{"compound": "LaAsOSe2", "space_group": "#129", "method": "HSE06", "calculated layer band gap [eV]": 0.39}
{"compound": "MoOF", "space_group": "#156", "method": "r²SCAN+U+rVV10", "calculated layer band gap [eV]": 3.07, "calculated layer least direct gap within one spin [eV]": 3.40}
{"compound": "indium monosulfide", "space_group": "#12", "method": "HSE06", "calculated layer band gap [eV]": 2.79}
{"compound": "thallium(I) carbonate", "space_group": "#12", "method": "HSE06", "calculated layer band gap [eV]": 4.52}
{"compound": "MnGe6Se8", "space_group": "#148", "method": "r²SCAN+rVV10", "calculated layer band gap [eV]": 0.80, "calculated layer least direct gap within one spin [eV]": 0.80}
{"compound": "hafnium nitride chloride", "space_group": "#166", "method": "HSE06", "calculated layer band gap [eV]": 3.40}
{"compound": "Ba2SeI2", "space_group": "#166", "method": "r²SCAN+rVV10", "calculated layer band gap [eV]": 3.29, "calculated layer least direct gap [eV]": 3.49, "calculated layer band gap with spin-orbit coupling [eV]": 3.06}
{"compound": "CuTe2Br", "space_group": "#14", "method": "HSE06", "calculated layer band gap [eV]": 1.87}
{"compound": "C7H14ClN10NdO6", "space_group": "#2", "method": "HSE06", "remark": "4f levels left out", "calculated layer band gap [eV]": 5.46}
{"compound": "ScP2Se6", "space_group": "R3", "method": "r²SCAN+rVV10", "calculated layer band gap [eV]": 0.00, "calculated layer gap of one spin [eV]": 2.12}
{"compound": "C7H14ClN10O6Sm", "space_group": "#2", "method": "HSE06", "remark": "4f levels left out", "calculated layer band gap [eV]": 5.45}
{"compound": "Sb2OSe2", "space_group": "#12", "method": "HSE06", "calculated layer band gap [eV]": 2.22}